Calculated properties

| compound | symmetry | functional | mean interband ε2 from 800 to 2500 nm |
|---|---|---|---|
| Sc$_{2}$NiIn | P4/mmm, no. 123 | r2SCAN | 21 |
| LaRu$_{3}$B$_{2}$ | P6/mmm, no. 191 | r2SCAN | 42 |
| Ca3Ag2Ge3 | Cmcm | r2SCAN | 16 |
| SrRhAl$_{9}$ | P6$_{3}$/mmc, no. 194 | r2SCAN | 48 |
| La$_{3}$Ni$_{4}$ | Cmcm, no. 63 | r2SCAN | 39 |
| CsCl-type TbTl | - | r2SCAN | 37 |
| Sr$_{2}$Cu$_{4}$AsP$_{3}$ | P$\bar{4}$m2, no. 115 | r2SCAN | 14 |
| LuAgSn | P6$_{3}$mc, no. 186 | r2SCAN | 12 |
| SrIr$_{2}$Ga$_{9}$ | P6/mmm, no. 191 | r2SCAN | 16 |
| Ni$_{4}$Pt$_{3}$ | I4/mmm, no. 139 | r2SCAN | 50 |
| Zr$_{4}$Ag$_{5}$ | I4/mmm, no. 139 | r2SCAN | 40 |
| La$_{2}$ScRh$_{4}$Ga$_{3}$ | P$\bar{4}$m2, no. 115 | r2SCAN | 30 |
| Cr$_{2}$AlSi$_{3}$ | P4mm, no. 99 | r2SCAN | 11 |
| Ta$_{4}$WC$_{5}$ | R$\bar{3}$m, no. 166 | r2SCAN | 41 |
| Pt$_{3}$Zn | C2/m, no. 12 | r2SCAN | 45 |
| TbMgSn | I4/mmm, no. 139 | r2SCAN | 23 |